{"formula": "monoclinic NaCuPO4", "sg": "P2_1/c", "xc": "DFT-r2SCAN", "elastic stiffness constant C46 [GPa]": -1.4}
{"formula": "orthorhombic YSc2Mg2", "sg": "Cmcm", "xc": "DFT-r2SCAN", "elastic stiffness constant C11 [GPa]": 61.8, "elastic stiffness constant C12 [GPa]": 45.2, "elastic stiffness constant C13 [GPa]": 40.7, "elastic stiffness constant C22 [GPa]": 89.3, "elastic stiffness constant C23 [GPa]": 9.0, "elastic stiffness constant C33 [GPa]": 91.8}
{"formula": "orthorhombic Ti6AuGa5", "sg": "Immm", "xc": "DFT-r2SCAN", "elastic stiffness constant C44 [GPa]": 105, "elastic stiffness constant C55 [GPa]": 77.8, "elastic stiffness constant C66 [GPa]": 106}
{"formula": "triclinic Y4Zr3O12", "sg": "P-1", "xc": "DFT-r2SCAN", "elastic stiffness constant C45 [GPa]": 1.7, "elastic stiffness constant C46 [GPa]": 1.5, "elastic stiffness constant C56 [GPa]": 6.3}
{"formula": "orthorhombic TaNiAs", "sg": "Pnma", "xc": "DFT-r2SCAN", "elastic stiffness constant C44 [GPa]": 92.4, "elastic stiffness constant C55 [GPa]": 72.4, "elastic stiffness constant C66 [GPa]": 75.1}
{"formula": "monoclinic C4H12Cl4Se2Te", "sg": "P2_1/c", "xc": "r2SCAN+rVV10", "elastic stiffness constant C11 [GPa]": 14.5, "elastic stiffness constant C12 [GPa]": 13.2, "elastic stiffness constant C13 [GPa]": 6.1, "elastic stiffness constant C22 [GPa]": 22.5, "elastic stiffness constant C23 [GPa]": 9.9, "elastic stiffness constant C33 [GPa]": 19.5}
{"formula": "Ba8V7O22", "sg": "C2/m", "xc": "r2SCAN+U", "elastic stiffness constant C11 [GPa]": 157, "elastic stiffness constant C12 [GPa]": 59.7, "elastic stiffness constant C13 [GPa]": 61.1, "elastic stiffness constant C22 [GPa]": 157, "elastic stiffness constant C23 [GPa]": 57.6, "elastic stiffness constant C33 [GPa]": 195}
{"formula": "YAg(CO3)2", "sg": "C2/c", "xc": "DFT-r2SCAN", "elastic stiffness constant C44 [GPa]": 0.5, "elastic stiffness constant C55 [GPa]": 41.7, "elastic stiffness constant C66 [GPa]": 64.7, "elastic stiffness constant C15 [GPa]": 10.9, "elastic stiffness constant C25 [GPa]": 3.9, "elastic stiffness constant C35 [GPa]": 41.6}
{"formula": "orthorhombic CuInTeS", "sg": "I2_12_12_1", "xc": "r2SCAN+rVV10", "elastic stiffness constant C11 [GPa]": 79.8, "elastic stiffness constant C12 [GPa]": 55.6, "elastic stiffness constant C13 [GPa]": 51.3, "elastic stiffness constant C22 [GPa]": 83.9, "elastic stiffness constant C23 [GPa]": 51.9, "elastic stiffness constant C33 [GPa]": 79.3}
{"formula": "monoclinic Ca2ScVO6", "sg": "P2_1/c", "xc": "DFT-r2SCAN", "elastic stiffness constant C46 [GPa]": 6.0}
{"formula": "tetragonal SrPdGe2Si", "sg": "I4mm", "xc": "DFT-r2SCAN", "elastic stiffness constant C11 [GPa]": 119, "elastic stiffness constant C12 [GPa]": 65.4, "elastic stiffness constant C13 [GPa]": 67.9, "elastic stiffness constant C33 [GPa]": 127, "elastic stiffness constant C44 [GPa]": 45.7, "elastic stiffness constant C66 [GPa]": 37.7}
{"formula": "Rh3CuIn4", "sg": "I4/mmm", "xc": "DFT-r2SCAN", "elastic stiffness constant C11 [GPa]": 222, "elastic stiffness constant C12 [GPa]": 92.9, "elastic stiffness constant C13 [GPa]": 140, "elastic stiffness constant C33 [GPa]": 151, "elastic stiffness constant C44 [GPa]": 71.5, "elastic stiffness constant C66 [GPa]": 35.6}
{"formula": "tetragonal FeCo2Al4", "sg": "I4/mmm", "xc": "DFT-r2SCAN", "elastic stiffness constant C11 [GPa]": 254, "elastic stiffness constant C12 [GPa]": 70.3, "elastic stiffness constant C13 [GPa]": 79.2, "elastic stiffness constant C33 [GPa]": 230, "elastic stiffness constant C44 [GPa]": 117, "elastic stiffness constant C66 [GPa]": 113}
{"formula": "La2NiRh3Ga4", "sg": "P-4m2", "xc": "DFT-r2SCAN", "elastic stiffness constant C11 [GPa]": 147, "elastic stiffness constant C12 [GPa]": 82.1, "elastic stiffness constant C13 [GPa]": 113, "elastic stiffness constant C33 [GPa]": 157, "elastic stiffness constant C44 [GPa]": 34.0, "elastic stiffness constant C66 [GPa]": 10.5}
{"formula": "Ta4Nb4Pd", "sg": "I4/mmm", "xc": "DFT-r2SCAN", "elastic stiffness constant C11 [GPa]": 282, "elastic stiffness constant C12 [GPa]": 165, "elastic stiffness constant C13 [GPa]": 151, "elastic stiffness constant C33 [GPa]": 267, "elastic stiffness constant C44 [GPa]": 65.5, "elastic stiffness constant C66 [GPa]": 71.6}
{"formula": "rhombohedral CaY3Au4", "sg": "R-3m", "xc": "DFT-r2SCAN", "elastic stiffness constant C11 [GPa]": 125, "elastic stiffness constant C12 [GPa]": 66.4, "elastic stiffness constant C13 [GPa]": 61.1, "elastic stiffness constant C33 [GPa]": 121, "elastic stiffness constant C44 [GPa]": 29.7, "elastic stiffness constant C14 [GPa]": -0.1}